According to r²SCAN and r²SCAN+rVV10, P5Sb [#8] (remark: signs depend on the cell's orientation) has a lattice-mediated part of the Pockels coefficient r33 of -2.60 pm/V, a lattice-mediated part of the Pockels coefficient r31 of -4.73 pm/V, a lattice-mediated part of the Pockels coefficient r11 of -1.25 pm/V, a lattice-mediated part of the Pockels coefficient r53 of -0.13 pm/V, a lattice-mediated part of the Pockels coefficient r51 of 0.13 pm/V and a lattice-mediated part of the Pockels coefficient r13 of -0.22 pm/V.
At the DFT-r2SCAN level, intermetallic Ca3Ga2Sn2 [#71] shows a PDOS(EF) of calcium 3d orbitals per eV per atom of Ca of 0.27, a PDOS(EF) of gallium 4s orbitals per eV per atom of Ga of 0.050, a PDOS(EF) of gallium 4p orbitals per eV per atom of Ga of 0.21, a PDOS(EF) of tin 5s orbitals per eV per atom of Sn of 0.002 and a PDOS(EF) of tin 5p orbitals per eV per atom of Sn of 0.16.
At the DFT-r2SCAN level, EuZnIO6 [P312] shows a Eu local moment of 6.01 Bohr magnetons and an O local moment of -0.03 Bohr magnetons.
At the DFT-r2SCAN level, PdIn [Pm-3m] shows a volume-normalized absorption cross section of a small nanosphere in water (400–700 nm) of 29 μm²/μm³ and a volume-normalized absorption cross section of a small nanosphere in water (700–1350 nm) of 3.7 μm²/μm³.
According to GW (G0W0@r²SCAN), ordered W0.75Mo0.25SeS [#187] has a calculated minimum direct band gap of 1.34 eV, a quasiparticle weight at the valence band maximum of 0.76, a quasi-particle pole strength at the conduction band bottom of 0.76, a calculated SOC-corrected band gap of 1.09 eV and a calculated smallest same-k valence-to-conduction gap with SOC of 1.09 eV.
At the DFT-r2SCAN level, intermetallic Ta3Mo2Ir [#123] shows a V/N of 16.5 Å3/atom.
According to DFT-r2SCAN, K4CdF6 (potassium cadmium fluoride) [#167] has an electron effective mass mn* (density of states) of 0.58 m_0, an effective density of states in the conduction band at room temperature of 1.1e+19 per cm³, an energy separation to the next conduction band of 1.59 eV, a hole effective mass mh* of 12 m_0, a valence-band density-of-states effective mass of 17 m_0 and a 300 K effective density of valence-band states NV of 1.7e+21 per cm³.
At the DFT-r2SCAN level, La2Au3Ga4Sn [P-4m2] shows a (ρλ)_max (worst transport axis) of 37.6 ×10⁻¹⁶ Ω m².